Task: estimate the r²SCAN+rVV10 with HSE06 band edges result for indium replacing tin in orthorhombic SnSe (#62).
Answer: 0–0 transition energy for electron capture starting from charge state 0 0.72 eV, lattice relaxation energy for electron capture by the 0 charge state 0.24 eV, mean energy of the phonons coupled to electron capture by a center of charge 0 17 meV, lower limit on the Huang–Rhys factor for electron capture by a center of charge 0 14.7, classical ΔEb for nonradiative electron capture at charge 0 0.23 eV and emission peak energy for radiative electron capture in charge state 0 0.47 eV

Task: estimate the r²SCAN with HSE06 band edges result for fluorine replacing selenium in ordered Cd0.25Zn0.75Se (#215).
Answer: zero-phonon line energy E_ZPL for capture of a hole by the defect with charge -1 1.52 eV, lattice reorganization energy λ (h⁺ capture, initial q = -1) 0.55 eV, average phonon energy for hole capture in charge state -1 20 meV, Huang–Rhys factor (lower bound) for hole capture in the -1 charge state 27.2, classical activation energy for non-radiative capture of a hole by the defect with charge -1 0.43 eV and PL band maximum ħω_max for radiative capture of a VBM hole in charge state -1 0.97 eV

Task: estimate the HSE06 result for an aluminum interstitial in ordered Ga0.25Al0.75P (#215) (remark: further charges may be stable).
Answer: 0–0 transition energy for electron capture starting from charge state +3 1.23 eV, lattice relaxation energy for electron capture by the +3 charge state 0.08 eV, emission peak energy for radiative electron capture in charge state +3 1.16 eV and emission FWHM at 300 K for electron capture in charge state +3 0.15 eV

Task: estimate the r²SCAN with HSE06 band edges result for a missing arsenic atom in wurtzite GaAs (#186) (remark: further charges may be stable).
Answer: 0–0 transition energy for electron capture starting from charge state -2 0.69 eV, lattice relaxation energy for electron capture by the -2 charge state 0.36 eV, mean energy of the phonons coupled to electron capture by a center of charge -2 16 meV, lower limit on the Huang–Rhys factor for electron capture by a center of charge -2 21.7, classical ΔEb for nonradiative electron capture at charge -2 0.08 eV and emission peak energy for radiative electron capture in charge state -2 0.33 eV

Q: What does r²SCAN with HSE06 band edges give for interstitial Cl in NdOCl (P4/nmm)?
A: The 0–0 transition energy for electron capture starting from charge state 0 is 4.69 eV, the lattice relaxation energy for electron capture by the 0 charge state is 2.16 eV, the emission peak energy for radiative electron capture in charge state 0 is 2.53 eV and the emission FWHM at 300 K for electron capture in charge state 0 is 0.83 eV.

Q: What does r²SCAN with HSE06 band edges give for carbon replacing nitrogen in orthorhombic MgGeN2 (Wyck. 4a, frac. coords. 0.1 0.14 0.41)?
A: The 0–0 transition energy for electron capture starting from charge state 0 is 2.14 eV, the lattice relaxation energy for electron capture by the 0 charge state is 0.59 eV, the mean energy of the phonons coupled to electron capture by a center of charge 0 is 65 meV, the lower limit on the Huang–Rhys factor for electron capture by a center of charge 0 is 9.2, the classical ΔEb for nonradiative electron capture at charge 0 is 1.01 eV and the emission peak energy for radiative electron capture in charge state 0 is 1.55 eV.

Q: What does r²SCAN with HSE06 band edges give for lead replacing thallium in LiTlNd2Mo4O16 (#15) (remark: further charges may be stable; Its formation energy is below zero at every Fermi level, so either the crystal takes up this defect in bulk, or a competing phase that would limit it isn't listed)?
A: The zero-phonon line energy E_ZPL for capture of a hole by the defect with charge 0 is 2.59 eV, the lattice reorganization energy λ (h⁺ capture, initial q = 0) is 0.92 eV, the average phonon energy for hole capture in charge state 0 is 79 meV, the classical activation energy for non-radiative capture of a hole by the defect with charge 0 is 0.76 eV, the PL band maximum ħω_max for radiative capture of a VBM hole in charge state 0 is 1.67 eV and the emission FWHM at 300 K for hole capture in charge state 0 is 0.67 eV.

Task: estimate the r²SCAN with HSE06 band edges result for Se on Zn's site in ZnBe3Se4 (P-43m) (remark: further charges may be stable).
Answer: zero-phonon line energy E_ZPL for capture of a hole by the defect with charge -2 2.25 eV, lattice reorganization energy λ (h⁺ capture, initial q = -2) 0.79 eV, average phonon energy for hole capture in charge state -2 24 meV, Huang–Rhys factor (lower bound) for hole capture in the -2 charge state 32.5, classical activation energy for non-radiative capture of a hole by the defect with charge -2 0.66 eV and PL band maximum ħω_max for radiative capture of a VBM hole in charge state -2 1.45 eV